Calculated properties

At the optB88-vdW level, LaRhBiO6 (P312) (remark: another spin order may be lower) shows a total magnetic moment of 0.98 μB/formula unit.